DFT results

beta-zinc diphosphide (P21/c, monoclinic), iron interstitial defect | the study of a defect in HSE06 (with r2SCAN's lattice and size correction) | defect's donor level by HSE06, below the conduction-band bottom: 0.52 eV | defect's deepest level by HSE06, from the nearer band edge: 0.52 eV
CuAl5O8 (F-43m), interstitial H | the study of a defect in HSE06 (with r2SCAN's lattice and size correction) | defect's donor level by HSE06, below the conduction-band bottom: 1.60 eV | defect's acceptor level by HSE06, above the valence-band top: 1.86 eV | defect's deepest level by HSE06, from the nearer band edge: 1.17 eV | formation energy of interstitial H⁺ at the valence-band top, from H2 gas, by HSE06: 1.24 eV
Sm2As4O9 (P-1), C on As's site | the study of a defect in HSE06 (with r2SCAN's lattice and size correction) (remark: 4f levels left out) | defect's donor level by HSE06, below the conduction-band bottom: 1.70 eV | defect's acceptor level by HSE06, above the valence-band top: 3.16 eV | defect's deepest level by HSE06, from the nearer band edge: 1.70 eV